{"formula": "Nb2Ru5Ni", "sg": "Pmmm", "xc": "r2SCAN meta-GGA", "unit cell volume (Z = 1) [Å³]": 113.1}
{"formula": "SrNiPdSi", "sg": "P-3m1", "xc": "WC", "unit cell volume [Å³]": 154.7, "number of atoms in the cell": 8}
{"formula": "VTaO4", "sg": "F222", "xc": "DFT (PBEsol)", "remark": "not the ground state", "unit cell volume [Å³]": 282.4, "number of formula units Z": 4}
{"formula": "Hf2CoCu", "sg": "P4/mmm", "xc": "SevenNet-0 (machine-learned potential)", "unit cell volume [Å³]": 64.66, "number of formula units Z": 1}